trigonal Sn₃VS₇Se (P3m1), (0001) plane strained biaxially by -3%
functional: PBEsol+DMFT
electronic heat capacity coefficient γ: 43.39 mJ/(mol K²)

Sr2Bi2O2Se3 (C2/m)
functional: a learned potential, harmonic, on a structure that the potential relaxed and DFT didn't
ratio of the lowest phonon gap's upper edge to its lower (1 if there is no gap) by a learned potential: 1.58
zero-point energy by a learned potential: 31.5 meV per atom
vibrational entropy at 298 K by a learned potential: 341.1 J/(mol K)

orthorhombic Pd₃Ta₂ (Fmmm)
functional: PBEsol+DMFT
electronic heat capacity coefficient γ: 6.025 mJ/(mol K²)

monoclinic UPd₂Tl₂S₄ (C2/m)
functional: r2SCAN
energy above hull: 55 meV/atom
cohesive energy: 4.17 eV/atom
states at Fermi level: 0.20 per eV per atom
unenhanced Sommerfeld coefficient: 4.23 mJ/(mol K²)
density: 7.80 g/cm³
formation energy with spin-orbit coupling: -0.848 eV/atom

tetragonal In₂ZnTi (P4/mmm)
functional: r2SCAN
energy above hull: 51 meV/atom
cohesive energy: 2.91 eV/atom
states at Fermi level: 0.32 per eV per atom
unenhanced Sommerfeld coefficient: 3.04 mJ/(mol K²)
density: 7.68 g/cm³

ZrRu2Ge2 (I4/mmm)
functional: PBEsol+DMFT
electronic heat capacity coefficient γ: 4.485 mJ/(mol K²)

hexagonal Ir₃Ni₂La (P6/mmm)
functional: r2SCAN
energy above hull: 0.0 meV/atom
cohesive energy: 6.22 eV/atom
states at Fermi level: 0.78 per eV per atom
unenhanced Sommerfeld coefficient: 11.04 mJ/(mol K²)
density: 14.23 g/cm³
formation energy with spin-orbit coupling: -0.465 eV/atom

B1 LaSb
functional: PBEsol
mean linear thermal expansion coefficient at 300 K: 10.54 10⁻⁶/K
mean Grüneisen parameter at 300 K: 1.502
heat capacity at constant pressure at 300 K: 49.70 J/(mol K)
entropy at 298.15 K: 86.18 J/(mol K)

monoclinic NpCs₅O₅ (C2/m)
functional: r²SCAN+rVV10
energy above hull: 8 meV/atom
cohesive energy: 4.24 eV/atom
states at Fermi level: 0.05 per eV per atom
unenhanced Sommerfeld coefficient: 1.3 mJ/(mol K²)
density: 4.93 g/cm³
formation energy with spin-orbit coupling: -2.173 eV/atom

rhombohedral Pd₆Ta₇ (R-3m)
functional: PBEsol+DMFT
electronic heat capacity coefficient γ: 33.73 mJ/(mol K²)

tetragonal Cu₄Ni₁₅Nb (P4/mmm)
functional: r2SCAN
energy above hull: 47 meV/atom
cohesive energy: 4.60 eV/atom
states at Fermi level: 0.74 per eV per atom
unenhanced Sommerfeld coefficient: 35.0 mJ/(mol K²)
density: 9.29 g/cm³

cubic Gd₃CCl₃ (I4₁32)
functional: r2SCAN
energy above hull: 0.0 meV/atom
cohesive energy: 5.16 eV/atom
states at Fermi level: 0.24 per eV per atom
unenhanced Sommerfeld coefficient: 3.92 mJ/(mol K²)
density: 6.24 g/cm³

tetragonal AlNi₂La₅ (I4/mcm)
functional: r2SCAN
energy above hull: 48 meV/atom
cohesive energy: 4.31 eV/atom
states at Fermi level: 0.81 per eV per atom
unenhanced Sommerfeld coefficient: 15.36 mJ/(mol K²)
density: 6.34 g/cm³

Ho5Tl3 (P63/mcm)
functional: r2SCAN
remark: 4f levels left out
states at Fermi level: 1.03 per eV per atom
unenhanced Sommerfeld coefficient: 19.36 mJ/(mol K²)
density: 10.52 g/cm³
formation energy with spin-orbit coupling: -0.483 eV/atom

wurtzite ZnSe (P6₃mc), P = 1 GPa
functional: PET-OMAD-S (machine-learned potential)
entropy at 298.15 K: 72.24 J/(mol K)
experiment: ZnSe (F-43m) at ambient pressure: standard entropy = 16.8 cal/(mol K) (298 K)

AgIn₂ co-doped with Au (2 of 8 Ag sites) and Al (5 of 16 In sites)
functional: r2SCAN
remark: it fails the test of stability
volume change on forming from the elements: -1.25 %
heat of formation: -0.0337 eV/atom
energy above competing phases: 0.11 eV/atom

orthorhombic Al₃PtNb₁₂ (Pmmm)
functional: r2SCAN
energy above hull: 16 meV/atom
cohesive energy: 6.16 eV/atom
states at Fermi level: 1.11 per eV per atom
unenhanced Sommerfeld coefficient: 41.8 mJ/(mol K²)
density: 8.31 g/cm³
formation energy with spin-orbit coupling: -0.308 eV/atom

Co2Ge, (100) film, about 7 Å thick
functional: PBEsol+DMFT
electronic heat capacity coefficient γ: 31.56 mJ/(mol K²)

Bi12NbO20 (I23)
functional: r2SCAN
energy above hull: 31 meV/atom
cohesive energy: 4.17 eV/atom
states at Fermi level: 0.15 per eV per atom
unenhanced Sommerfeld coefficient: 11.9 mJ/(mol K²)
density: 8.84 g/cm³
formation energy with spin-orbit coupling: -1.282 eV/atom

tetragonal Ni₈Ti (1 0 0) (I4/mmm), thickness t = 3.7 Å
functional: PBEsol+DMFT
electronic heat capacity coefficient γ: 168.30 mJ/(mol K²)

trigonal Ni₇Co₂ (P-31m)
functional: PBEsol+DMFT
electronic heat capacity coefficient γ: 170.55 mJ/(mol K²)

tetragonal WO₂ (P4₂/mnm)
functional: r²SCAN+U
isochoric heat capacity (50 K): 6.9 J/(mol K)
isochoric heat capacity (100 K): 21.0 J/(mol K)
isochoric heat capacity (200 K): 43.8 J/(mol K)
isochoric heat capacity (298 K): 56.4 J/(mol K)
isochoric heat capacity (600 K): 69.3 J/(mol K)
isochoric heat capacity (1000 K): 72.6 J/(mol K)
experiment: WO2 (P21/c): heat capacity = 13.32 cal/(mol K) (298 K)

perovskite HfCaO₃
functional: r²SCAN, harmonic, at constant volume
harmonic heat capacity at 298 K by r2SCAN: 99.5 J/(mol K)

trigonal Ni₃Sr₂ (P-3m1)
functional: PBEsol+DMFT
electronic heat capacity coefficient γ: 16.205 mJ/(mol K²)